Crystal, Symmetry, System, Method, "Refractive index at 589 nm, if that lies below the direct gap", "Birefringence at 589 nm, if that lies below the direct gap"
La2ReO5, "I4/m, No. 87", "gap: HSE06, wavelength: 589, thickness: 500", "r2SCAN with independent particles and HSE06's gap, at 589 nm", 2.40, 0.190